Computed values

Hf2Zr3Rh2 (C2/m, no. 12) | r²SCAN | width of the hyperbolic frequency range: 0.00 eV | average interband dielectric loss factor ε″ over the 800–2500 nm band: 44
Au7Sb3 (Immm, no. 71) | r²SCAN | width of the hyperbolic frequency range: 0.00 eV | average interband dielectric loss factor ε″ over the 800–2500 nm band: 64